Computed values

[r2SCAN with hybrid band edges] interface between a-Sc0.8Al0.2O1.29N0.14 and GaN (remark: a learned potential made the glass): valence band offset ΔEv (positive if lower in Sc0.8Al0.2O1.29N0.14) = 0.355 eV
[r2SCAN with HSE06 band edges] film of Au3Ir on a-Al2O3 (remark: a learned potential made the glass; doubtful): p-type barrier height = 3.29 eV
[r2SCAN with HSE06 band edges] crystalline TiN on amorphous ZrO2 with 4.5 O/nm² between them (remark: a learned potential made the glass; doubtful): p-type barrier height = 3.154 eV
[r2SCAN with HSE06 band edges] film of crystalline NbTiC2 on a-HfSiO4, with 4.5 O/nm² at the interface (remark: a learned potential made the glass; doubtful): p-type barrier height = 4.548 eV
[r2SCAN+rVV10 with HSE06 band edges] film of TaN(10-10) (P-62m) on cubic AlAs(110) (remark: this method failed a lab check: a barrier's change between two metals on one substrate): p-type barrier height = 1.11 eV
[r2SCAN with HSE06 band edges] crystalline WZrC2 on amorphous Al2O3 (remark: a learned potential made the glass; doubtful): p-type barrier height = 4.312 eV
[r2SCAN with HSE06 band edges] film of largely disordered ScY on a-HfO2 (remark: a learned potential made the glass; doubtful): p-type barrier height = 4.564 eV